Computed values

- Pt2CuZn [P4/mmm]: MACE-MPA-0 (machine-learned potential) cell volume 56.96 Å³, number of formula units Z 1
- In2SiO4F2 [Pnma]: r2SCAN cell volume (36 atoms) 417.6 Å³
- FeMnCo2Ni8 [P-31m]: MACE-MPA-0 (machine-learned potential) cell volume 134.3 Å³, number of atoms in the cell 12
- La2RuZn [P21/m]: r2SCAN cell volume 203.2 Å³, number of formula units Z 2